Computed values

When orthorhombic Pr2PuN4 [No. 55] is calculated with r²SCAN, the formation energy is -1.4 eV/atom.
When monoclinic C12H10Na2O6P2 [No. 15] is calculated with r2SCAN+rVV10, the electrons per atom (filled shells, O 2p) is 5.1 and the band centre from the valence band top (filled shells, O 2p) is -3.26 eV.
When delafossite silver indium oxide is calculated with r²SCAN, the electron mass (in the ab plane) is 0.37 m_e and the electron mass (along c) is 0.27 m_e.
We ran r2SCAN+U on tetragonal Ba2YFe3O8 [No. 123] and found that its nearest neighbours (Fe–O) is 1.84 Å, its nearest neighbours (Y–O) is 2.40 Å and its nearest neighbours (Ba–O) is 2.75 Å.